ZrPd2Zn in P6_3/mmc by DFT-PBEsol -> cell volume 132.7 Å³, number of formula units Z 2
BaCr2O4 in P21/m by DFT-r2SCAN -> cell volume 187.7 Å³, number of formula units Z 2